Calculations on Ba₄Nb₃O₁₀ (I4/mmm) with r2SCAN yield an ωp of 3.42 eV, a √⟨v_F²⟩ of 5.05 ×10⁵ m/s, an electrical resistivity times electron MFP of 22.6 ×10⁻¹⁶ Ω m², a smallest intraband plasma frequency of 1.50 eV, a plasma frequency along the direction where it is highest of 4.05 eV and a resistivity scaling figure of merit ρλ for the best axis of 17.1 ×10⁻¹⁶ Ω m².
Calculations on Co₂InY₂ (C2/c) with r2SCAN yield an ωp of 2.12 eV, a √⟨v_F²⟩ of 2.10 ×10⁵ m/s, an electrical resistivity times electron MFP of 25.2 ×10⁻¹⁶ Ω m², a smallest intraband plasma frequency of 2.03 eV, a plasma frequency along the direction where it is highest of 2.26 eV and a resistivity scaling figure of merit ρλ for the best axis of 23.2 ×10⁻¹⁶ Ω m².